DFT-r2SCAN predicts that GaCoY$_2$ (space group No. 38) has a cell volume of 178.2 Å³ and a number of formula units Z of 2. r2SCAN+rVV10 gives HgCl2 (space group P42/mnm) a cell volume of 164.9 Å³ and a number of formula units Z of 2. r2SCAN+D3(BJ) predicts that SiS2-type BeI$_2$ has a cell volume of 413.7 Å³ and a number of formula units Z of 4. DFT-r2SCAN gives SbAs3Te6 (space group P21/m) a cell volume (Z = 2) of 654.1 Å³. DFT-PBEsol gives AgBC$_4$P$_2$N$_2$ (space group No. 35) a cell volume of 438.7 Å³ and a number of formula units Z of 2. HSE06+D3 predicts that InSbSeTe$_2$ (space group No. 166) has a cell volume (hexagonal axes) of 903.1 Å³ and a number of formula units Z of 6. DFT-r2SCAN gives Ba(OH)$_2$·3H$_2$O (space group No. 62) a cell volume (56 atoms) of 507.9 Å³. rev-vdW-DF2 predicts that Pt$_3$YGe (space group No. 99) has a cell volume of 95.16 Å³ and a number of atoms in the cell of 5. r2SCAN+rVV10 gives WV$_3$Se$_8$ (space group No. 8) a cell volume (24 atoms) of 492.2 Å³. DFT-PBEsol predicts that RuSn2 (space group I4/mcm) has a cell volume of 231.4 Å³ and a number of atoms in the cell of 12. DFT-PBEsol gives Ba$_3$P$_2$ (space group No. 164) a cell volume (Z = 1) of 170.0 Å³. DFT-r2SCAN gives AgCa$_2$GeSi$_2$ (space group No. 69) a cell volume of 1050 Å³ and a number of formula units Z of 8. MACE-MPA-0+D3(BJ) (machine-learned potential) predicts that Sc3SbGa4O12 (space group P2) has a cell volume of 242.4 Å³ and a number of formula units Z of 1. DFT-r2SCAN gives CoCu$_2$Ba$_2$O$_2$S$_2$ (space group No. 139) a cell volume (Z = 2) of 310.7 Å³. PET-OMAD-S (machine-learned potential) predicts that In$_4$RhIr (space group No. 123) has a cell volume of 125.9 Å³ and a number of atoms in the cell of 6. r2SCAN+rVV10 gives Bi$_2$PN (space group No. 1) a cell volume (80 atoms) of 1988 Å³.